DFT results

CrZn4 [I4/m]; r2SCAN; magnetic moment: 3.82 μB per formula unit